r2SCAN + spin-orbit coupling gives Sr6Te5Se (C2/m) a valence split off energy of 0.80 eV, a valence spin splitting of 0.00 meV, a valence spin splitting coefficient α of 0.00 eV Å, a conduction spin splitting of 0.00 meV and a conduction spin splitting coefficient α of 0.00 eV Å.
r2SCAN + spin-orbit coupling gives Sr2TiSnO6 (Fm-3m) a valence split off energy of 0.018 eV, a valence spin splitting of 0.00 meV, a valence spin splitting coefficient α of 0.00 eV Å, a conduction spin splitting of 0.00 meV and a conduction spin splitting coefficient α of 0.00 eV Å.
r2SCAN + spin-orbit coupling gives Zn3MgS4 (I-42m) a valence split off energy of 0.060 eV, a valence spin splitting of 0.00 meV and a conduction spin splitting of 0.00 meV.
r2SCAN + spin-orbit coupling predicts that ZnMgSe2 (R3m) has a valence split off energy of 0.37 eV, a valence spin splitting of 0.00 meV and a conduction spin splitting of 0.00 meV.
r2SCAN + spin-orbit coupling gives GaAuTi (F-43m) a valence split off energy of 0.48 eV, a valence spin splitting of 0.00 meV, a conduction spin splitting of 17 meV and a conduction spin splitting coefficient α of 0.29 eV Å.
r2SCAN + spin-orbit coupling gives Rb2NiCl6 (Fm-3m) a valence split off energy of 0.069 eV, a valence spin splitting of 0.00 meV, a valence spin splitting coefficient α of 0.00 eV Å, a conduction spin splitting of 0.00 meV and a conduction spin splitting coefficient α of 0.00 eV Å.
r2SCAN + spin-orbit coupling predicts that Mg2SrSb2 (P-3m1) has a valence split off energy of 0.65 eV, a valence spin splitting of 0.00 meV, a valence spin splitting coefficient α of 0.00 eV Å, a conduction spin splitting of 0.00 meV and a conduction spin splitting coefficient α of 0.00 eV Å.